[LDA] V₃Cr₃RhGa [R3, No. 146], constrained to the V₃Mo₃RhGa lattice: N(E) within ~0.2 eV of EF = 1.256 states/eV per atom, spin polarization near the Fermi level = 1.77 %, maximum local spin moment = 1.234 μ_B